First-principles data

RaBa2Cl6 [P-62m, No. 189] by r²SCAN+rVV10 -> total spin moment 0.00 μB per formula unit
Ti3Ru4PtGe2 [R-3m, No. 166] by r2SCAN (remark: the magnetic order is undecided) -> total spin moment 1.70 μB per formula unit
ZrRe24Ga4 [I-43m] by r2SCAN -> total spin moment 0.00 μB per formula unit
YNb3O9 [C2/c, No. 15] by r2SCAN -> total spin moment 0.00 μB per formula unit
CuMnO3 [Pnma, No. 62] by r2SCAN -> total spin moment 2.0 μB per formula unit
YMn2SnSi [I4mm, No. 107] by r2SCAN -> total spin moment 0.00 μB per formula unit
MoCuO4 [Cmmm] by LDA -> total spin moment 0.00 μB per formula unit
MnFe3 [Pm-3m, No. 221] by HSE06 -> total spin moment 13.07 μB per formula unit
CoPt2Ni9 [P-3m1] by PBEsol (remark: another spin order may be lower) -> total spin moment 8.2 μB per formula unit
CsGdZnSe3 [Cmcm, No. 63] by PBE -> total spin moment 0.00 μB per formula unit
Co3Cu [C2/m, No. 12] by PBEsol (remark: another spin order may be lower) -> total spin moment 4.86 μB per formula unit
GaNb4S8 [F-43m, No. 216] by OFR2 -> total spin moment 0.00 μB per formula unit